fcc Ar, at 6 GPa by HSE06+BSE → binding energy of the first direct exciton 1.407 eV, lowest bright exciton energy 9.673 eV, refractive index at 589 nm including excitonic effects 1.588 [experimental value: Ar (solid, Fm-3m) at ambient pressure: exciton binding energy = 2.1 eV (single crystal, n=1 Frenkel exciton), refractive index = 1.29 (at 488 nm, 60 K)]
monoclinic Rb<sub>2</sub>PuBr<sub>4</sub>F<sub>2</sub> (#12) by r²SCAN+rVV10 → calculated energy gap 1.09 eV
orthorhombic Lu<sub>6</sub>Zn<sub>4</sub>CdSi (lutetium zinc cadmium silicide) (#65) by HSE06 → volume per atom 21.8 Å³ per atom
tetragonal TiGeSe (#129), -0.5% [100] uniaxial strain by WC → calculated energy gap 0.00 eV